Within self-consistent phonons (a learned potential corrected by r²SCAN, on DFT's structure as the potential relaxed it when warm), Zn3As2O6 [P21/c] is found to have a lowest temperature of dynamical stability from SCPH with an r2SCAN-corrected MLIP of 0.0 K, an anharmonicity measure σ^A at 300 K without zero-point motion (SCPH, r2SCAN-corrected potential) of 0.24, a static-limit frequency of the lowest-lying mode that doubles the unit cell, from SCPH at 300 K with a machine-learned potential corrected to the r2SCAN level of 28 1/cm, a static frequency of the lowest-lying zone-centre optic mode at 300 K by SCPH with an interatomic potential corrected to the r2SCAN level of 28 1/cm, a static frequency of the softest supercell mode at 300 K from SCPH with an r2SCAN-corrected MLIP of 28 1/cm and a S_vib (300 K, SCPH, r2SCAN-corrected MLIP) of 251 J/(mol K).